Calculated properties

At the r2SCAN level, the interface between crystalline W3TiN4 and amorphous Al2O3, interfacial oxygen 7 nm⁻² (remark: a learned potential made the glass; this method failed its lab check) shows an effective workfunction Φ_eff of 5.546 eV.

According to r2SCAN, the interface between crystalline Lu3Mg and amorphous HfSiO4 (remark: a learned potential made the glass; this method failed its lab check) has an effective workfunction Φ_eff of 3.600 eV.

At the r2SCAN level, crystalline Pt3W on amorphous Al2O3 with 2 O/nm² between them (remark: a learned potential made the glass; this method failed its lab check) shows an effective workfunction Φ_eff of 5.839 eV.

At the r2SCAN level, Tl3Zr on amorphous ZrO2 (remark: a learned potential made the glass; this method failed a lab check: effective work function on HfO₂) shows an effective workfunction Φ_eff of 3.84 eV.